Computed values

Formula; Space group; Theory; Remark; Result
rhombohedral AlIn₃O₆; R3; DFT-PBE; -; "unit-cell volume (hexagonal axes) 358.0 Å³; number of formula units Z 3"
trigonal Be₃Bi₄O₃; P321; r2SCAN+rVV10; -; "unit-cell volume 225.2 Å³; number of atoms in the cell 10"
cubic SbRb₃; -; MACE-MPA-0 (machine-learned potential); -; unit-cell volume (16 atoms) 684.6 Å³
WC-type molybdenum phosphide; -; vdW-DF-cx; -; "unit-cell volume 28.81 Å³; number of atoms in the cell 2"
Tm2MgS4; Fd-3m; DFT (r2SCAN); -; unit-cell volume (Z = 8) 1330 Å³
NbAs; I41md; DFT (r2SCAN); -; "unit-cell volume 140.6 Å³; number of atoms in the cell 8"
monoclinic LiCrC₂N₄; C2/c; r2SCAN+rVV10; -; "unit-cell volume (Z = 4) 320.3 Å³; volume per atom 10.01 Å³"
hexagonal Mo₂Hf₃Si₃; P6₃/mcm; DFT (r2SCAN); -; unit-cell volume (Z = 2) 264.0 Å³
Sr2Bi2O5; Pnma; DFT-PBEsol; -; "unit-cell volume (36 atoms) 667.4 Å³; volume per atom 18.54 Å³"
cubic NbRa₂TlO₆; Fm3̄m; hybrid DFT (HSE06); -; "unit-cell volume 609.6 Å³; number of atoms in the cell 40"
monoclinic GeSi₅; C2/m; DFT-PBEsol; -; unit-cell volume (Z = 4) 490.8 Å³
BeAlSiO4(OH); P21/c; rev-vdW-DF2; -; "unit-cell volume (36 atoms) 316.8 Å³; volume per atom 8.800 Å³"
InAlAsSb; Pm; PET-MAD-S 1.6 (machine-learned potential); -; "unit-cell volume 229.7 Å³; number of formula units Z 2"
orthorhombic Au₅Ti; Cmmm; DFT-PBEsol; -; unit-cell volume (Z = 2) 201.5 Å³
trigonal GaAlN₂; P3m1; hybrid DFT (HSE06); -; "unit-cell volume 105.3 Å³; number of formula units Z 3"
hexagonal palladium(II) selenide; P6₃/mmc; DFT (r2SCAN); -; unit-cell volume (4 atoms) 73.65 Å³
hexagonal Sn₂Ir₃Ge; P6̄2m; DFT (r2SCAN); -; "unit-cell volume 114.1 Å³; number of atoms in the cell 6; volume per atom 19.02 Å³"
orthorhombic Au₂BaP₄; C222; DFT (r2SCAN); -; unit-cell volume (Z = 2) 353.2 Å³
tetragonal Bi₂MgSrCs₂; P4̄m2; DFT (LDA); -; "unit-cell volume 244.3 Å³; number of formula units Z 1"
monoclinic SnSTe; P2₁/m; DFT (LDA); doubtful: it relaxed to a cell whose proportions differ from the given one's by over 8%; unit-cell volume (6 atoms) 157.8 Å³
monoclinic Cr₆C; C2/m; DFT (r2SCAN); -; unit-cell volume (14 atoms) 165.8 Å³
monoclinic ordered In₀.₂₅Ga₀.₂₅Al₀.₅P; Pm; PBE+D4; doubtful: the cell isn't fully relaxed; unit-cell volume (8 atoms) 172.1 Å³
hexagonal PdCeSi; P6₃/mmc; DFT (r2SCAN); -; "unit-cell volume 123.1 Å³; number of atoms in the cell 6"
CaMg2Pt; Cmcm; SevenNet-l3i5 (machine-learned potential); -; "unit-cell volume 367.9 Å³; number of formula units Z 4"
tetragonal GaZr₂Mg; P4/mmm; DFT (LDA); -; "unit-cell volume 75.03 Å³; number of atoms in the cell 4; volume per atom 18.76 Å³"
rhombohedral Ga₄Sb₃As; R3m; PET-OMAD-S (machine-learned potential); -; "unit-cell volume (hexagonal axes) 648.9 Å³; number of formula units Z 3"
rhombohedral SnPd₂Au₂Sb; R3m; r2SCAN+SOC; -; unit-cell volume (hexagonal axes, 18 atoms) 375.9 Å³
TlCdCrCl6; P312; DFT (r2SCAN); -; unit-cell volume (9 atoms) 258.2 Å³
Cs2RbTlF4; P2/m; vdW-DF2; -; unit-cell volume (Z = 1) 208.9 Å³
monoclinic vanadium dioxide; C2/c; r2SCAN+U; -; "unit-cell volume 407.2 Å³; number of formula units Z 12"
Ge3Sn3N8; R-3m; DFT-PBEsol; -; unit-cell volume (hexagonal axes, 42 atoms) 487.7 Å³
α-zirconium monosilicide; -; MACE-MPA-0 (machine-learned potential); -; "unit-cell volume 140.8 Å³; number of formula units Z 4; volume per atom 17.60 Å³"